Simulation summary

Formula; Symmetry; Theory; Result
MgBePb2As4; I-4; DFT (r2SCAN); "lowest optical phonon at the zone centre (negative if imaginary) 52.48 cm⁻¹; mean linear thermal expansion coefficient at 300 K 5.720 10⁻⁶/K; mean Grüneisen parameter at 300 K 0.633; heat capacity at constant pressure at 300 K 183.44 J/(mol K); entropy at 298.15 K 281.60 J/(mol K)"
CoNi2Zn; P4/mmm; PBEsol+DMFT; electronic heat capacity coefficient γ 65.72 mJ/(mol K²)
LaCoGe6; P4/mmm; PBEsol+DMFT; electronic heat capacity coefficient γ 12.912 mJ/(mol K²)
Ba(NH3)(BH4)2; Pnma; DFT (r2SCAN); "vibrational entropy (50 K) 21 J/(mol K); vibrational entropy (100 K) 61 J/(mol K); vibrational entropy (200 K) 136 J/(mol K); vibrational entropy (298 K) 195 J/(mol K); vibrational entropy (600 K) 332 J/(mol K); vibrational entropy (1000 K) 464 J/(mol K)"